| Crystal | Symmetry | Theory | Result |
|---|---|---|---|
| ICl₃ | P1̄ | r²SCAN+rVV10 | elastic constant C44 8.7 GPa; elastic constant C55 9.7 GPa; elastic constant C66 10.5 GPa; elastic constant C14 1.0 GPa; elastic constant C15 5.0 GPa; elastic constant C16 3.4 GPa |
| Cs2SeN2 | R-3m | LDA | orientationally averaged effective hole mass (harmonic average) 1.219 m_e; G_VRH 10.46 GPa; Hill-averaged Young's modulus 26.79 GPa; elastic tensor component C11 34.23 GPa; elastic tensor component C12 15.47 GPa |
| Ni₂In₃(101̄0)/CoB(001) | - | r²SCAN+rVV10 | separation work 3.34 J/m2; shortest nearest-neighbor distance across the interface 2.03 angstrom; ΔΦ (film relative to the substrate) -0.972 eV |
| BaInAsTe | P2₁/c | r²SCAN+rVV10 | mass density 5.63 g/cm3; energy relative to competing phases 218 meV per atom; crystal binding energy relative to isolated atoms 3.62 eV/atom |